Computed values

Within LAK, CLu3Pb in Pm-3m, #221 is found to have a DOS near EF (about ±0.2 eV) of 0.432 states/eV per atom.
Cu2MoTe4 in I-42m, #121 was studied in HSE06, where its calculated min. direct gap equals 0.903 eV.
CdMg2Te4Zn in P-4m2, #115 was studied in WC, where its lowest optical phonon frequency at Γ (imaginary shown as negative) equals 29.39 cm-1.
Ag5Ba6Ga in Immm, #71 was studied in r2SCAN, where its optical dielectric constant (real part, 633 nm) equals 1.4 and its imaginary permittivity ε″ at 633 nm equals 5.8.